Simulation summary

Q: What does r²SCAN+SOC give for GeSb₃ (#166)?
A: The conventional cell volume (hexagonal axes) is 696.3 Å³ and the number of formula units Z is 6.

Q: What does r²SCAN+SOC give for ZnZr (#62)?
A: The volume of the conventional unit cell (8 atoms) is 149.0 Å³.

Q: What does DFT (r2SCAN) give for Fe9Sn (R-3m)?
A: The unit-cell volume (hexagonal axes, Z = 3) is 398.7 Å³.

Q: What does DFT (r2SCAN) give for RbKVO3 (Cmcm)?
A: The cell volume V (Z = 4) is 411.4 Å³.

Q: What does DFT (r2SCAN) give for Sc4TaN5 (I4/m)?
A: The cell volume is 221.0 Å³, the number of atoms in the cell is 20 and the volume per atom is 11.05 Å³.

Q: What does DFT (PBEsol) give for HfZrO4 (I-4m2)?
A: The cell volume V (12 atoms) is 168.6 Å³.

Q: What does PBE+U give for V₃LiRb₂F₁₂ (#166)?
A: The unit cell volume (hexagonal axes, 54 atoms) is 869.4 Å³ and the volume per atom is 16.10 Å³.

Q: What does rev-vdW-DF2 give for ReMo₂NbTe₈ (#25)?
A: The conventional cell volume is 307.0 Å³ and the number of atoms in the cell is 12.

Task: estimate the DFT (LDA) result for YZn2AlSi (Imm2).
Answer: unit cell volume (Z = 2) 165.6 Å³

Task: estimate the DFT (PBEsol) result for NiVB (#62).
Answer: unit-cell volume 111.7 Å³, number of atoms in the cell 12 and volume per atom 9.310 Å³

Task: estimate the DFT (r2SCAN) result for Ga₂Sc₃In₂As₇ (#107).
Answer: conventional cell volume (28 atoms) 591.4 Å³

Task: estimate the DFT (r2SCAN) result for ZnCu₂Ti (#225).
Answer: unit cell volume (16 atoms) 208.9 Å³

Task: estimate the MACE-MPA-0 (machine-learned potential) result for YCuO3 (R-3c).
Answer: unit cell volume (hexagonal axes) 330.9 Å³ and number of atoms in the cell 30

Task: estimate the DFT (r2SCAN) result for Zn₅AuPt₆ (#71).
Answer: volume of the unit cell (Z = 2) 349.2 Å³

Task: estimate the PET-OMAD-S (machine-learned potential) result for TlRbO₂ (#166).
Answer: volume of the conventional unit cell (hexagonal axes, Z = 3) 199.4 Å³ and volume per atom 16.62 Å³

Q: What does r²SCAN+rVV10 give for delta-cesium lead iodide?
A: The unit cell volume (20 atoms) is 888.0 Å³.

Q: What does DFT (LDA) give for VTi₂Si₂ (#127)?
A: The volume of the unit cell is 138.2 Å³, the number of formula units Z is 2 and the volume per atom is 13.82 Å³.

Q: What does rVV10 give for rhombohedral gallium fluoride?
A: The volume of the conventional unit cell (hexagonal axes, Z = 6) is 282.5 Å³.

Q: What does hybrid DFT (HSE06) give for LiRb₂SbF₆ (#225)?
A: The unit cell volume (Z = 4) is 650.1 Å³.

Task: estimate the HSEsol result for Ni₃Cu₃Pt₂ (#69) (remark: doubtful).
Answer: unit cell volume 396.3 Å³ and number of atoms in the cell 32

Q: What does PET-OMat-S (machine-learned potential) give for Pb3SnSeS3 (Cm)?
A: The unit cell volume is 436.7 Å³, the number of atoms in the cell is 16 and the volume per atom is 27.30 Å³.

Task: estimate the DFT (r2SCAN) result for Nb₂Nd₄Na₂K₂O₁₃ (#15).
Answer: cell volume 1418 Å³ and number of atoms in the cell 92

Task: estimate the r²SCAN+D3(BJ)-ATM result for Ga₂CuPSeS (#20).
Answer: conventional cell volume (Z = 4) 479.0 Å³

Task: estimate the PBE+U result for CrPtLiF₆ (#163).
Answer: cell volume (Z = 2) 221.4 Å³